{"formula": "Ba2PSbO6", "sg": "Fm-3m", "xc": "GGA-PBEsol", "energy of formation [eV/atom]": -2.22}
{"formula": "O6 Pb2 Sb1 Tm1", "sg": "R-3, no. 148", "xc": "r²SCAN", "energy of formation [eV/atom]": -2.10}
{"formula": "Ti3PbO", "sg": "Cmcm", "xc": "AM05", "remark": "doubtful: it includes the strain energy of another functional's geometry", "energy of formation [eV/atom]": -1.14}
{"formula": "Al1 Mg1 Rh2", "sg": "P4/mmm, no. 123", "xc": "r²SCAN", "energy of formation [eV/atom]": -0.88}
{"formula": "manganese selenate", "sg": "Cmcm, no. 63", "xc": "r²SCAN", "energy of formation [eV/atom]": -1.22}
{"formula": "Ba2SrCaO4", "sg": "P2/m", "xc": "r²SCAN", "energy of formation [eV/atom]": -2.86}
{"formula": "BaZnF6", "sg": "R-3m", "xc": "r²SCAN", "energy of formation [eV/atom]": -2.51}
{"formula": "Ca1 Cu2 S2", "sg": "P-3m1, no. 164", "xc": "r²SCAN", "energy of formation [eV/atom]": -1.11}
{"formula": "ordered Ba0.5Sr0.5Zn", "sg": "R3m, no. 160", "xc": "r2SCAN+rVV10", "energy of formation [eV/atom]": -0.19}
{"formula": "Ba1 Ir1 O4 Sr1", "sg": "Cmmm, no. 65", "xc": "r²SCAN", "energy of formation [eV/atom]": -2.16}
{"formula": "O1 S2 Sb1 Y1", "sg": "P4/nmm, no. 129", "xc": "MACE-MPA-0+D3(BJ) (machine-learned potential)", "energy of formation [eV/atom]": -1.85}
{"formula": "In1 K3 Sb2", "sg": "Ibam, no. 72", "xc": "r2SCAN+rVV10", "energy of formation [eV/atom]": -0.56}